DFT results

With r2SCAN, we obtain for monoclinic CrPS<sub>2</sub> in No. 12 a volume of the unit cell (8 atoms) of 147.6 Å³.